Computed values

Sr$_2$ZrHfO$_6$ in P4mm | SevenNet-l3i5 (machine-learned potential) | unit-cell volume: 145.6 Å³ | number of formula units Z: 1
SnSi$_3$ in R3m | r2SCAN | unit cell volume (hexagonal axes): 281.8 Å³ | number of formula units Z: 3